DFT results

We ran the bands' velocities (r²SCAN, with PBEsol's spin-orbit correction) on Ti3WC4 (Pm-3m) and found that its bare plasma frequency from the r2SCAN functional, after any correction for spin-orbit effects is 5.72 eV.